First-principles data

CdCl2/WSTe heterobilayer; HSE06 with r2SCAN's spin-orbit shift; theoretical band gap Eg of WSTe 1.65 eV; theoretical band gap Eg of CdCl2 5.39 eV